First-principles data

compound  space group  theory  result
PtPd₂Li  P4/mmm  r²SCAN-L  unit cell volume (Z = 1) 58.20 Å³; volume per atom 14.55 Å³
Ta₂NbCrN₄  P3m1  PET-MAD-S 1.6 (machine-learned potential)  cell volume V (Z = 1) 97.41 Å³
Ce3CuSi2  Pnma  r²SCAN  volume of the conventional unit cell (24 atoms) 535.2 Å³; volume per atom 22.30 Å³
LiInSiO₄ olivine  -  r²SCAN  unit cell volume (28 atoms) 308.8 Å³
BaAl2Ti2O8  P-3  r²SCAN  unit cell volume (Z = 1) 212.8 Å³; volume per atom 16.37 Å³
Ba₄RhAs  P1̄  PET-OMat-S (machine-learned potential)  cell volume 295.5 Å³; number of atoms in the cell 6; volume per atom 49.25 Å³
ZrSiO4  R-3m  MACE-MPA-0 (machine-learned potential)  unit cell volume (hexagonal axes, 18 atoms) 174.3 Å³
La₃Ni₄  Immm  r²SCAN  unit cell volume 297.2 Å³; number of atoms in the cell 14
ordered Cu₃Sn₀.₅Ge₀.₅  Pmm2  PBE  unit cell volume 110.8 Å³; number of atoms in the cell 8
AgZrF6  I4/mmm  r²SCAN  cell volume V (Z = 2) 301.6 Å³
wurtzite MgO  -  PBEsol  unit cell volume 47.33 Å³; number of formula units Z 2
CsDyMgTe₃  Cmcm  r²SCAN+rVV10  unit cell volume (24 atoms) 886.6 Å³; volume per atom 36.94 Å³